## BiClO2Sr (Cmcm, no. 63), at 300 K
r2SCAN meta-GGA results
median speed of the phonons responsible for heat conduction along the easiest heat-flow direction: 2.0 km/s
median phonon scattering time for heat-carrying modes in the direction of best heat conduction: 6.4 ps

## Ba3CoO6Sc (R-3c, no. 167), at 300 K
r2SCAN+U results
median speed of the phonons responsible for heat conduction along the easiest heat-flow direction: 2.8 km/s
median phonon scattering time for heat-carrying modes in the direction of best heat conduction: 2.8 ps

## CdCsErTe3 (Cmcm, no. 63), at 300 K
r2SCAN+rVV10 results
median speed of the phonons responsible for heat conduction along the easiest heat-flow direction: 1.1 km/s
median phonon scattering time for heat-carrying modes in the direction of best heat conduction: 12 ps

## S6TiZr2 (C2/m, no. 12), at 300 K
r2SCAN+rVV10 results
median speed of the phonons responsible for heat conduction along the easiest heat-flow direction: 3.0 km/s
median phonon scattering time for heat-carrying modes in the direction of best heat conduction: 8.7 ps

## CdCsTbTe3 (Cmcm, no. 63), at 300 K
r2SCAN+rVV10 results
median speed of the phonons responsible for heat conduction along the easiest heat-flow direction: 1.1 km/s
median phonon scattering time for heat-carrying modes in the direction of best heat conduction: 12 ps

## SeTeW (P-3m1, no. 164), at 600 K
r2SCAN+rVV10 results
median speed of the phonons responsible for heat conduction along the easiest heat-flow direction: 1.9 km/s
median phonon scattering time for heat-carrying modes in the direction of best heat conduction: 23 ps

## Cu2GeNiO4 (P2/m, no. 10), at 300 K
r2SCAN+U results
median phonon group velocity (heat-carrying modes, minimum-κ direction): 2.5 km/s
median lifetime of heat-carrying phonons along the direction of lowest thermal conductivity: 33 ps

## Cl3FeK (Pnma, no. 62), at 300 K
r2SCAN+U results
median speed of the phonons responsible for heat conduction along the easiest heat-flow direction: 1.6 km/s
median phonon scattering time for heat-carrying modes in the direction of best heat conduction: 2.3 ps

## CsS8Sc5 (C2/m, no. 12), at 600 K
r2SCAN meta-GGA results
median speed of the phonons responsible for heat conduction along the easiest heat-flow direction: 1.9 km/s
median phonon scattering time for heat-carrying modes in the direction of best heat conduction: 1.5 ps

## Br3FeTl (Pnma, no. 62), at 300 K
r2SCAN+U+rVV10 results
median speed of the phonons responsible for heat conduction along the easiest heat-flow direction: 0.99 km/s
median phonon scattering time for heat-carrying modes in the direction of best heat conduction: 4.2 ps

## RbNa5Be8O11 (P-1), at 300 K
r2SCAN meta-GGA results
median speed of the phonons responsible for heat conduction along the easiest heat-flow direction: 1.4 km/s
median phonon scattering time for heat-carrying modes in the direction of best heat conduction: 0.59 ps

## CKO5Pu (P6_3/mmc, no. 194), at 300 K
r2SCAN meta-GGA results
median speed of the phonons responsible for heat conduction along the easiest heat-flow direction: 1.9 km/s
median phonon scattering time for heat-carrying modes in the direction of best heat conduction: 5.2 ps

## GdGeKS4 (P2_1, no. 4), at 600 K
r2SCAN+rVV10 results
median speed of the phonons responsible for heat conduction along the easiest heat-flow direction: 1.8 km/s
median phonon scattering time for heat-carrying modes in the direction of best heat conduction: 3.6 ps

## Ba2C4N4O4 (P-1, no. 2), at 300 K
r2SCAN meta-GGA results
median phonon group velocity (heat-carrying modes, minimum-κ direction): 1.1 km/s
median lifetime of heat-carrying phonons along the direction of lowest thermal conductivity: 4.7 ps

## O9Sc2Te3 (P6_3/m, no. 176), at 300 K
r2SCAN meta-GGA results
median phonon group velocity (heat-carrying modes, minimum-κ direction): 1.1 km/s
median lifetime of heat-carrying phonons along the direction of lowest thermal conductivity: 17 ps

## Sr2BiVO6 (Cmc21), at 300 K
r2SCAN meta-GGA results
median speed of the phonons responsible for heat conduction along the easiest heat-flow direction: 1.9 km/s
median phonon scattering time for heat-carrying modes in the direction of best heat conduction: 4.5 ps